tin disulfide/platinum dioxide vdW heterojunction by r2SCAN+rVV10 -> binding energy 15.0 meV/Å², spacing 2.98 Å, interface dipole -0.0858 eV
hexagonal PtSn(10$\bar{1}$1) on top of tetragonal BaAl$_2$Te$_4$(100) by r2SCAN+rVV10 -> shortest distance across 2.50 Å, interface dipole 0.56 eV
film of sodium on silicon(100) by r2SCAN with HSE06 band edges -> electron barrier 0.74 eV, hole barrier 0.38 eV; vs measured: Na on Si: Schottky barrier for electrons = 0.43 eV (300 K, n-type)
CoTiTa$_2$O$_8$ (space group Immm) by r2SCAN+U (remark: without LO-TO splitting) -> highest zone-center phonon 835 cm⁻¹
ZrCrFe (space group Amm2) by DFT (r2SCAN) -> magnetisation 0.21 T, spin polarisation at Fermi level 5 %
Ag$_4$SF$_4$ (space group C2/m) by DFT (r2SCAN) (remark: metallic, and in good metals electrons carry most of the heat) -> bulk over shear modulus 6.32, longitudinal sound speed 3.49 km/s, transverse sound speed 1.26 km/s, mean sound speed 1.43 km/s, Debye temperature 169 K, minimum lattice thermal conductivity 0.53 W/(m K)
PbO$_2$, slab model of the (110) surface, ~9 Å thick, outermost O replaced by Se by DFT-PBEsol -> electron affinity 5.76 eV
Pm-3m BaNbO3(111) on R-3c Ga2O3(0001) by r2SCAN+rVV10 -> shortest distance across 1.91 Å, interface dipole 0.77 eV